DFT results

With LDA, we obtain for hexagonal molybdenum monoarsenide (space group #194) a cell volume V of 62.48 Å³ and a number of atoms in the cell of 4. With PBEsol, we obtain for tetragonal V<sub>4</sub>C (space group #141) a unit cell volume of 231.3 Å³ and a number of formula units Z of 4. With LDA, we obtain for SnMoS2Se2 (space group P-6m2) a cell volume V of 122.0 Å³, a number of atoms in the cell of 6 and a volume per atom of 20.34 Å³. Calculations on monoclinic Pb<sub>2</sub>TeO<sub>5</sub> (space group #12) with PBEsol yield a cell volume (Z = 4) of 551.4 Å³.